Computed values

r²SCAN gives Au<sub>6</sub>BaCa<sub>5</sub> in No. 10 a calculated band gap of 0.00 eV.
DFT-LDA gives 1T-silicon ditelluride in No. 164 (+1% uniaxial strain along [11-20]) a calculated band gap of 0.00 eV.